Simulation summary

- CoNb3S6 in P6322, neutral Nb vacancy, site 2a at 0 0 0, Nb-rich: r2SCAN unrelaxed E_form 5.61 eV
- Ca19In8N7 in Fm-3m, neutral nitrogen monovacancy, in the nitrogen-rich limit, 24e position at fractional coordinates 0.17, 0, 0: r2SCAN unrelaxed E_form 3.65 eV
- stannite Cu2ZnSiTe4, neutral silicon monovacancy, Si-rich conditions: r²SCAN+rVV10 unrelaxed E_form 1.90 eV
- Zn2Si2As3P in C2, neutral As vacancy, site 4c at 0.25 0.76 0.26, As-rich: r2SCAN unrelaxed E_form 3.57 eV, change in net magnetic moment 1 μB
- Nd2CdGe2 in P4/mbm, neutral germanium monovacancy, Ge-rich conditions: r2SCAN unrelaxed E_form 2.08 eV
- AgMg2InSe4 in I-42m, neutral indium monovacancy, In-rich conditions: r²SCAN+rVV10 unrelaxed E_form 5.24 eV, change in net magnetic moment 1 μB
- beta-lithium phosphate, neutral phosphorus monovacancy, P-rich conditions: r2SCAN unrelaxed E_form 18.09 eV, change in net magnetic moment 1 μB
- TiAl3 in I4/mmm, neutral Ti vacancy, site 4e at 0 0 0.06, Ti-rich: r2SCAN unrelaxed E_form 2.50 eV, change in net magnetic moment 0.0 μB
- HfPtSi in Pnma, neutral Pt vacancy, Pt-rich: r2SCAN unrelaxed E_form 3.28 eV, change in net magnetic moment 0.0 μB
- PbTe2 in Pa-3, neutral lead monovacancy, Pb-rich conditions: r²SCAN+rVV10 unrelaxed E_form 0.93 eV, change in net magnetic moment 0.0 μB
- Ga2GeO5 in Cmcm, neutral germanium monovacancy, Ge-rich conditions: r2SCAN unrelaxed E_form 12.88 eV, change in net magnetic moment 2 μB
- La3Ni2B2N3 in I4/mmm, neutral nickel monovacancy, Ni-rich conditions: r2SCAN unrelaxed E_form 1.79 eV, change in net magnetic moment 0.0 μB
- Ba7SrTi8O24 in I4mm, neutral oxygen monovacancy, 8d site (0.25, 0, 0.87), O-rich conditions: r2SCAN unrelaxed E_form 6.37 eV, change in net magnetic moment 0.0 μB
- MgSeO4 (magnesium selenate) in Cmcm, neutral magnesium monovacancy, Mg-rich conditions: r2SCAN unrelaxed E_form 11.13 eV, change in net magnetic moment 2 μB
- CoNi3Si8 in Pm-3m, neutral Ni vacancy, Ni-rich: r2SCAN unrelaxed E_form 3.26 eV, change in net magnetic moment 0.0 μB
- Ba3CaRu2O9 in P-3m1, neutral ruthenium monovacancy, Ru-rich conditions: r2SCAN unrelaxed E_form 11.35 eV, change in net magnetic moment 2 μB